Calculated properties

Compound, Space group, Functional, Contrast of the reflectance between polarisations at 555 nm [points]
Y4TaN5, C2/m, r2SCAN, 21